[DFT-HSE06] diamond cubic Si (space group Fd-3m), Zn on Si's site next to interstitial Na: E_bind (Fermi energy at the valence band edge, positive = bound) = 0.51 eV, E_bind (Fermi energy at mid-gap, positive = bound) = 1.11 eV, E_bind (Fermi energy at the conduction band edge, positive = bound) = 1.17 eV, E_bind (neutral pair from neutral constituents, positive = bound) = 1.65 eV